crystal & symmetry & system & functional & result \\
\hline
HfO2 & Pmn21 & +3.38% shear strain between [100] and [010] & MVS & CBM effective mass 1.07 mₑ \\
trigonal KNaZrCl6 & #163 & - & r2SCAN+rVV10 & electric field gradient (EFG) Vzz at chlorine nuclei 5.91 ×10²¹ V/m²; asymmetry parameter of the electric field gradient at Cl 0.20; magnitude of CQ(Cl) 11.7 MHz; frequency of the uppermost Cl NQR line 5.88 MHz \\
Ta2Mn3Sn & P63/mmc & - & r2SCAN & density of states at the Fermi level 0.55 per eV per atom \\
orthorhombic InGeSb & #62 & - & r2SCAN with spin-orbit coupling & signed inversion gap at the r2SCAN level (positive if normal, negative if inverted) -0.64 eV \\